Calculated properties

| compound | symmetry | functional | remark | result |
|---|---|---|---|---|
| La4Ti26N39 | C2/m | r2SCAN | - | cell volume (138 atoms) 1706 Å³; volume per atom 12.36 Å³ |
| TaOSCl7 | Pnma | r2SCAN+rVV10 | - | cell volume V 1016 Å³; number of atoms in the cell 40; volume per atom 25.39 Å³ |
| Sn8PbSi | I-4 | PBEsol | - | unit cell volume (20 atoms) 673.8 Å³ |
| Hg6Se5Te | P3m1 | PET-MAD-S 1.6 (machine-learned potential) | - | unit-cell volume (12 atoms) 368.6 Å³ |
| Ba8Ga4HfTiTe2O24 | R-3m | r2SCAN | - | unit-cell volume (hexagonal axes) 1625 Å³; number of formula units Z 3 |
| NiCuAl | Cmcm | r2SCAN | - | unit cell volume (12 atoms) 140.1 Å³ |
| Zr2N | P42/mnm | CHGNet 0.3.0 (machine-learned potential) | - | volume of the conventional unit cell 98.45 Å³; number of formula units Z 2; volume per atom 16.41 Å³ |
| Pb2IrRhN2 | Pmmm | PBEsol | - | volume of the unit cell (6 atoms) 109.9 Å³ |
| Cr2WCo5 | Cmmm | HSE06 | doubtful: the cell isn't fully relaxed | volume of the conventional unit cell 208.5 Å³; number of atoms in the cell 16 |
| MgZn7S8 | P3m1 | LDA | - | volume of the unit cell 310.1 Å³; number of formula units Z 1; volume per atom 19.38 Å³ |
| NiPd2 | P4/mmm | r2SCAN | - | unit cell volume (Z = 2) 81.72 Å³ |
| face-centered cubic Pt | - | r2SCAN | - | cell volume (4 atoms) 61.17 Å³ |
| W2Mo2S5Te3 | P3m1 | r2SCAN+D3(BJ) | - | cell volume V 244.3 Å³; number of formula units Z 1 |
| HfGeSi2O8 | C2 | PBEsol | - | cell volume V (Z = 2) 413.9 Å³ |
| TiCl2 | P-3m1 | rVV10 | - | cell volume V 59.72 Å³; number of atoms in the cell 3; volume per atom 19.91 Å³ |
| SrCu3Ga2 | Cmcm | r2SCAN | - | conventional cell volume (24 atoms) 420.5 Å³ |
| NaCl-type BaS | - | r2SCAN+D3(BJ) | - | cell volume 263.0 Å³; number of formula units Z 4 |
| Mg8AuAl2 | Immm | PBEsol | - | volume of the unit cell 450.8 Å³; number of formula units Z 2 |
| Mg2Hg4Se5S | Cm | HSE06 | - | cell volume V 665.3 Å³; number of atoms in the cell 24; volume per atom 27.72 Å³ |
| Ag3P11 | Cm | revTPSS | - | volume of the conventional unit cell (Z = 2) 568.2 Å³; volume per atom 20.29 Å³ |
| Ti2CS | P6_3/mmc | SCAN | - | conventional cell volume 99.12 Å³; number of formula units Z 2 |
| In3Ga2P4Sb | R3m | r2SCAN+SOC | - | unit cell volume (hexagonal axes, 30 atoms) 755.8 Å³ |
| SiAs | R3m | HSE06+D3(BJ) | - | unit cell volume (hexagonal axes, 12 atoms) 256.3 Å³; volume per atom 21.36 Å³ |
| Ta2O5 | Cmmm | PBEsol | - | cell volume V 193.5 Å³; number of formula units Z 2 |
| Eu2Cu9In8 | R-3m | r2SCAN | - | unit cell volume (hexagonal axes) 1031 Å³; number of formula units Z 3; volume per atom 18.09 Å³ |
| Sr2Cu2ZnO2S2 | I4/mmm | OFR2 | - | conventional cell volume 278.2 Å³; number of atoms in the cell 18 |
| Ir10NiPd | I4/mmm | PBEsol | - | conventional cell volume (Z = 2) 332.5 Å³; volume per atom 13.86 Å³ |
| YTi2Ru3 | P4/mmm | PBEsol | - | unit cell volume 93.83 Å³; number of formula units Z 1 |
| CdSiSe2S | C222_1 | r2SCAN | - | unit cell volume (Z = 4) 532.6 Å³ |
| NaNb6Se8 | I-42m | r2SCAN | - | volume of the unit cell 612.9 Å³; number of formula units Z 2 |
| CoF2 | P42/mnm | PET-OMATPES (a learned potential that was trained on r2SCAN), at its own relaxed structure and not DFT's | - | unit cell volume (Z = 2) 68.76 Å³; volume per atom 11.46 Å³ |
| Al3GaN2PAs | Cm | SevenNet-l3i5 (machine-learned potential) | - | unit cell volume 249.2 Å³; number of atoms in the cell 16 |